[r2SCAN meta-GGA] Y5Pd4In [P4/mmm]: 5p-projected electron count per In site in the occupied bands = 2.3, occupied In 5p band center relative to the Fermi level = -2.06 eV
[RPA, on RPBE's structures] orthorhombic TmAuGa2 (110) surface [Cmcm, #63]: CO adsorption energy (RPA) = -0.64 eV
[r2SCAN meta-GGA] orthorhombic potassium formate [Cmcm, #63]: ΔE_hull = 96 meV/atom, crystal binding energy relative to isolated atoms = 4.67 eV/atom, theoretical density = 2.04 g/cm3
[r2SCAN+rVV10] monoclinic SiP2N4S [P2_1/c, #14]: theoretical density = 2.87 g/cm3, energy relative to competing phases = 42 meV/atom, crystal binding energy relative to isolated atoms = 4.91 eV/atom
[r2SCAN, harmonic] orthorhombic PrTiN2 [Pmmn, #59]: r2SCAN wavenumber of the lowest Γ-point optical phonon (negative when imaginary) = 96 cm^-1, highest optical phonon frequency at the Gamma point calculated with r2SCAN without LO/TO splitting = 632 cm^-1, lowest r2SCAN phonon frequency at zone-boundary points q = G/2 (negative if imaginary) = 57 cm^-1, softest unstable phonon frequency calculated with the r2SCAN functional (negative, or 0 if there is none) = 0 cm^-1, max. phonon freq. (r2SCAN) = 696 cm^-1, mean phonon wavenumber at the r²SCAN level = 324 cm^-1
[r2SCAN meta-GGA] Sc4AsTeSe2 [P2/m]: E_form = -1.64 eV/atom
[r2SCAN meta-GGA] monoclinic Sc2Si4O11 [C2/c, #15]: theoretical density = 3.28 g/cm3, energy relative to competing phases = 28 meV/atom, crystal binding energy relative to isolated atoms = 6.67 eV/atom
[r2SCAN meta-GGA] tetragonal SrMgAsF [P4/nmm, #129], 300 K: median mean free path Λ of thermal energy carriers = 15 nm, thermal-conductivity-weighted median phonon group velocity = 2.2 km s⁻¹, median lifetime of the phonons responsible for heat conduction = 7.0 ps
[r2SCAN meta-GGA] tetragonal SrMg8Pd4 [I4/mmm, #139]: bulk modulus B = 66 GPa
[HSE06 hybrid DFT] N0.5714Si0.4286 glass, indium substituting for silicon (In_Si), site average (remark: this method failed its lab check in oxides; a learned potential made the glass; the carrier often lies away from the defect): (−1/−3) level relative to the valence band maximum = 3.42 eV, (−1/−3) level's depth below the conduction band minimum = 0.79 eV
[r2SCAN meta-GGA] orthorhombic Mg2Rh5Ge [Pbam, #55]: Rh–Ge nearest-neighbor distance = 2.51 Å, Mg–Rh nearest-neighbor distance = 2.59 Å
[r2SCAN+rVV10] trigonal PbCdZnCl6 [P-31c, #163]: mean Bader effective charge Q_B of Pb = 1.38 e, mean Bader effective charge Q_B of Cd = 1.23 e, mean Bader effective charge Q_B of Zn = 1.24 e, mean Bader effective charge Q_B of Cl = -0.64 e